First-principles data

- tetragonal CaCrNiP₂ (I4̄m2): DFT (r2SCAN) ΔHf -0.8 eV/atom
- Ti2FeNi (P4/mmm): DFT (r2SCAN) N_3d(EF) of Ti in states/(eV·Ti atom) 0.87, N_3d(EF) of Fe in states/(eV·Fe atom) 0.41, N_3d(EF) of Ni in states/(eV·Ni atom) 0.81
- GaAlN2 (I-42d), N vacancy: r²SCAN with HSE06 band edges (2+/3+) triple donor level above the valence band 0.51 eV, (2+/3+) triple donor level below the conduction band 3.72 eV, (+/2+) double donor level above the valence band 0.69 eV, (+/2+) double donor level below the conduction band 3.54 eV, (0/+) donor level above the valence band 3.48 eV, (0/+) donor level below the conduction band 0.75 eV
- HfZr4C4 (I4/m): DFT (r2SCAN) density of electronic states at εF 0.24 per eV per atom
- Fe2RuSi (Pmmm): DFT (r2SCAN) CIELAB lightness L* 81, CIELAB a* 1, color parameter b* 3, chroma C* 3
- rhombohedral Ra₂BiAt (R3̄m): r²SCAN+rVV10 hull distance 0.0 meV/atom, ρ_calc 6.99 g/cc, E_form (SOC) -1.328 eV/atom
- rhombohedral CoMnO₃ (R3̄): DFT (r2SCAN) net spin moment 0.0 μB/atom; vs measured: saturation moment per atom 0.14 μB (ilmenite, approximate, per formula unit)
- VAu2 (Immm): DFT (r2SCAN) spectral reflectance R(λ) at 450 nm 48 %, spectral reflectance R(λ) at 550 nm 47 %, spectral reflectance R(λ) at 633 nm 50 %, spectral reflectance R(λ) at 650 nm 51 %